Within HSE06, tetragonal LiYO$_{2}$ [I4$_{1}$/amd, tetragonal] is found to have a theoretical least direct gap of 5.95 eV.

Within HSE06, KNaLuF$_{5}$ [Ama2, orthorhombic] is found to have a theoretical least direct gap of 8.49 eV.

chalcopyrite CdSiP$_{2}$ was studied in r2SCAN+rVV10, where its theoretical least direct gap equals 1.53 eV. In the lab, CdSiP2 (I-42d) shows a smallest direct gap of 2.75 eV (chalcopyrite, 300 K, A, B, C transitions unresolved, electroreflectance).

Ca2Y2BeN4 [C2/m] was studied in HSE06, where its theoretical least direct gap equals 1.88 eV.

Cu$_{2}$In$_{2}$SiS$_{6}$ [Cc, monoclinic] was studied in HSE06, where its theoretical least direct gap equals 1.80 eV, its density equals 4.11 g/cm³ and its energy above competing phases equals 45 meV/atom. When Cu2In2SiS6 (monoclinic) is measured, the density is 4.2342 g/cm³ (X-ray density).

Na$_{2}$CdS$_{2}$ [C2/c, monoclinic] was studied in r2SCAN, where its theoretical least direct gap equals 2.36 eV.

Within HSE06, Rb2AgBiBr6 [I4/m] is found to have a theoretical least direct gap of 3.38 eV.

Within HSE06, RbPbF$_{3}$ [P2$_{1}$/c, monoclinic] is found to have a theoretical least direct gap of 5.32 eV.

FeSbO$_{4}$ [P$\bar{4}$2$_{1}$m, tetragonal] was studied in r2SCAN, where its theoretical least direct gap equals 1.60 eV.

BaSn$_{2}$Br$_{6}$ [P$\bar{3}$1m, trigonal] was studied in HSEsol, where its theoretical least direct gap equals 3.27 eV, its theoretical band gap with spin-orbit coupling equals 3.19 eV, its density equals 4.19 g/cm³ and its energy above competing phases equals 57 meV/atom.

Within r2SCAN+U, double perovskite WCoBa2O6 is found to have a theoretical least direct gap of 2.93 eV.

Within HSE06, PbGaI$_{5}$ [I$\bar{4}$, tetragonal] is found to have a theoretical least direct gap of 2.43 eV.

La$_{4}$O$_{5}$Te [I$\bar{4}$, tetragonal] was studied in HSE06, where its theoretical least direct gap equals 3.07 eV.

Within HSE06, NaICl$_{4}$ [I4/mcm, tetragonal] is found to have a theoretical least direct gap of 3.18 eV.

AgI$_{7}$Br$_{2}$ [C2, monoclinic] was studied in HSE06, where its theoretical least direct gap equals 1.72 eV.

NaAgCu$_{2}$O$_{4}$ [C2/m, monoclinic] was studied in HSE06, where its theoretical least direct gap equals 1.45 eV.

Within HSE06, RbAuSe$_{3}$ [C2/c, monoclinic] is found to have a theoretical least direct gap of 1.20 eV.

Within HSE06, Pb3GeO5 [P1] is found to have a theoretical least direct gap of 3.51 eV.

Within HSE06, ordered Mg$_{0.75}$Cd$_{0.25}$S [Pmn2$_{1}$, orthorhombic] is found to have a theoretical least direct gap of 3.86 eV, a density of 2.79 g/cm³ and an energy above competing phases of 10 meV/atom.

Within HSE06, La2Mg9Sb8 [C2] is found to have a theoretical least direct gap of 0.95 eV.

Within HSE06, CdGa$_{2}$S$_{4}$ [P$\bar{3}$m1, trigonal] is found to have a theoretical least direct gap of 1.53 eV. In experiments on CdGa2S4 (thiogallate, I-4), the smallest direct gap is 3.25 eV (300 K, forbidden transition, optical).

Within HSE06, Li$_{3}$Sc$_{2}$S$_{4}$Cl [R$\bar{3}$m, rhombohedral] is found to have a theoretical least direct gap of 3.67 eV.

Ca4MgHgP4 [Cm] was studied in HSE06, where its theoretical least direct gap equals 1.77 eV and its density equals 3.58 g/cm³.

Within HSE06, Li$_{2}$PoO$_{3}$ [C2/m, monoclinic] is found to have a theoretical least direct gap of 2.97 eV.